When MnRhCoAl [P-42m, #111] is calculated with MACE-MPA-0 (machine-learned potential), the formation energy from the elements is -0.48 eV per atom.
We ran r²SCAN on K3NaCl4 [Cmmm] and found that its formation energy from the elements is -2.18 eV per atom.
We ran r²SCAN on RbKSb2O4 [C2, #5] and found that its formation energy from the elements is -1.64 eV per atom.
We ran r²SCAN on MgCu2Cl6 [C2/m, #12] (remark: doubtful: it includes the strain energy of another functional's geometry) and found that its formation energy from the elements is -1.18 eV per atom.
When SrCaAgGe [F-43m, #216] is calculated with r²SCAN, the formation energy from the elements is -0.47 eV per atom.
We ran RPA@r²SCAN on Ta7Co [Im-3m, #229] and found that its formation energy from the elements is 0.04 eV per atom.
When TaPO5 [P4/nmm] is calculated with GGA-PBEsol, the formation energy from the elements is -2.63 eV per atom.
When Nb2Se5 [C2/m, #12] is calculated with LDA (remark: doubtful: it includes the strain energy of another functional's geometry), the formation energy from the elements is -0.45 eV per atom.